Formula	Space group	Method	Result
Ru₂LaCaSi₂	P4mm, no. 99	DFT-r2SCAN	unit cell volume 124.5 Å³; number of formula units Z 1
PtTaSi	Pnma, no. 62	DFT-r2SCAN	unit cell volume (Z = 4) 180.8 Å³; volume per atom 15.07 Å³
CuY₂RbS₄	Cmcm, no. 63	DFT-r2SCAN	unit cell volume 748.8 Å³; number of atoms in the cell 32; volume per atom 23.40 Å³
CdBaSe₂	Pnma, no. 62	r²SCAN+rVV10	unit cell volume 472.8 Å³; number of formula units Z 4
Ag₂CaTe₂	P3̄m1, no. 164	SCAN+rVV10	cell volume V 134.2 Å³; number of atoms in the cell 5
Ga₄Co₃Mn	P4/mmm, no. 123	DFT-PBEsol	unit cell volume 94.31 Å³; number of formula units Z 1
ScMn2Sb2	P-3m1	PET-OMat-S (machine-learned potential)	cell volume V (5 atoms) 113.0 Å³
Lu₂CaS₃	P3̄m1, no. 164	PET-OMat-S (machine-learned potential)	unit-cell volume (6 atoms) 123.3 Å³; volume per atom 20.55 Å³